Calculated properties

Formula & Space group & Method & Percent change in lattice parameter a per 1% change in volume & Percent change in lattice parameter b per 1% change in volume & Relative change in cell parameter c (%) for a relative volume change of 1% \\
\hline
NiV2Te2O10 & P-1 & r2SCAN+U & 0.34 & 0.21 & 0.40 \\
wurtz-stannite Ag2CdSiS4 & - & r²SCAN & 0.44 & 0.31 & 0.25 \\
Cs2CuBr4 & Pnma & r2SCAN+rVV10 & 0.33 & 0.36 & 0.31 \\